Simulation summary

PET-OMat-S (machine-learned potential) run on La2MnCoO6 in R-3 finished: volume of the conventional unit cell (hexagonal axes, Z = 3) = 363.0 Å³
PBEsol run on Pd₃CuSr₂P₄ in No. 115 finished: volume of the conventional unit cell (Z = 1) = 173.5 Å³
PBE run on Lu₂SSe₂ in No. 187 finished: volume of the conventional unit cell (5 atoms) = 141.3 Å³
vdW-DF-C09 run on Pt₂ScSi₂ in No. 139 finished: volume of the conventional unit cell (Z = 2) = 161.0 Å³